Compound; Space group; System; Method; Remark; Result
YHfNi10; Pmmm; -; r²SCAN; -; "mean Bader basin volume (Y) 14.0 Å³; mean Bader basin volume (Hf) 13.6 Å³; mean Bader basin volume (Ni) 12.6 Å³"
Sr2Cu6P5; I4/mmm; -; r²SCAN; -; "wavelength (dip in reflectance) 430 nm; reflectance (dip in reflectance) 39 %"
RuAu6Al; P4/mmm; -; r²SCAN; -; magnetic moment 0.00 μB per atom
Heusler Pd2TiSn; -; -; r²SCAN; has imaginary modes; "most imaginary phonon frequency -37 cm-1; highest phonon frequency 214 cm-1"
AgIn2SbTe2; I-4m2; neutral Te vacancy; r2SCAN+rVV10; -; change of the net moment by a vacancy 0.00 μB
Cs2TlPu3O12; C2/m; -; r²SCAN; -; magnetisation 0.18 T
Ti2Se3; R-3m; uniaxial strain ∥ [11-20]: +2%; LDA; -; calculated band gap 0.00 eV
AuSbO3; C2/m; v_Sb; r2SCAN with HSE06 band edges; "further charges may be stable; The perfect crystal gains by a distortion that a defect or a carrier set off in another calculation, so it is probably unstable at 0 K, and these numbers are for the undistorted form"; "unpaired electrons (charge -1) 0.00; unpaired electrons (charge -2) 1"
Na2GaF5; Cmcm; -; r²SCAN; -; "quadrupole coupling size (Ga) 30.2 MHz; highest NQR line (Ga) 15.2 MHz"
K2NaInAs2; Ibam; -; r2SCAN+rVV10 shifted to the HSE06 gap; -; "refractive index at 589 nm (along a) 3.11; refractive index at 589 nm (along b) 3.16; refractive index at 589 nm (along c) 3.33"
DyPt3B; P4mm; -; r2SCAN with spin–orbit coupling; The undoped crystal's own electrons and holes change the coefficient by 10 μV/K or more up to 10²¹ per cm³ at 300 K, up to 10²¹ at 600 K and up to 10²¹ at 900 K, and the second set's often at heavier doping and lower temperature too. Those values, of which some even have their sign reversed, hang on the overlap, and on giving electrons and holes the same relaxation time. r2SCAN can close a real gap. In the DFT code and without spin-orbit coupling, HSE06 gives these bands no gap; "undoped Seebeck coefficient (300 K) -1 μV/K; undoped Seebeck coefficient (600 K) -1 μV/K; undoped Seebeck coefficient (900 K) 0 μV/K"
Ba3U2VO9; P-3m1; -; r2SCAN+U; -; "nearest neighbours (U–O) 2.11 Å; nearest neighbours (V–O) 2.13 Å; nearest neighbours (Ba–O) 2.94 Å"
CaMgB14; Imma; Al_B, 16j position, fractional coordinates 0.16, 0.06, 0.84, at the defect's most favourable allowed chemical potentials; r2SCAN with HSE06 band edges; -; formation energy with Fermi level in mid gap 3.89 eV
Ga4AlN2As3; R3m; -; vdW-DF2; -; density of states within about 0.4 eV of the Fermi level 0.077 states/eV per atom
amorphous Hf52Zr24Ta15Al9 oxide; -; -; r2SCAN+rVV10; "a learned potential made the glass; this method failed its lab check; its conductivities tend to be low"; "Allen-Feldman thermal conductivity (100 K) 0.411 W/(m K); Allen-Feldman thermal conductivity (150 K) 0.578 W/(m K); Allen-Feldman thermal conductivity (200 K) 0.704 W/(m K); Allen-Feldman thermal conductivity (250 K) 0.796 W/(m K); Allen-Feldman thermal conductivity (400 K) 0.946 W/(m K); Allen-Feldman thermal conductivity (500 K) 0.993 W/(m K)"
LiCN4H2O; P-1; -; HSE06+D3; -; calculated band gap 5.63 eV
Sr2AgIn3; P3m1; (01-12) surface; r²SCAN; perhaps lowered by a distortion; surface energy 0.62 J/m²
Ba4O3; P-43m; v_Ba, defect formation energy minimized over growth conditions; r2SCAN+rVV10 with HSE06 band edges; further charges may be stable; "formation energy with Fermi level at valence band top (charge -1) 2.38 eV; formation energy with Fermi level at valence band top (charge -2) 2.74 eV"
Sc4Pt2AgAu; R-3m; -; r²SCAN; -; resistivity times mean free path along worst axis 12.4 ×10⁻¹⁶ Ω m²
Y2Sc2AlN5(100); C2/m; slab thickness = 14.1 Å; WC; -; surface ionization energy 2.35 eV
AgInPb5; P4/mmm; -; PET-MAD-S 1.6 (machine-learned potential); -; "shear modulus (Hill average) 8.97 GPa; Young's modulus (Hill average) 25.15 GPa; elastic constant C11 52.98 GPa; elastic constant C12 42.30 GPa; elastic constant C13 37.22 GPa; elastic constant C33 46.11 GPa"
Mg3Ag7Ga2; I4/mmm; -; r²SCAN; -; "reflectance (450 nm) 64 %; reflectance (550 nm) 62 %; reflectance (633 nm) 64 %; reflectance (650 nm) 66 %"
Ga2Al7As9; P63cm; -; HSEsol; -; magnetic moment 0.00 μB per atom
AgInGeS4; I-4; -; r²SCAN; -; "electronic permittivity 6.06; ionic permittivity 3.09; refractive index 2.46; birefringence 0.020; reflectance below the gap 0.178; electronic polarisability 24.7 Å³ per formula unit"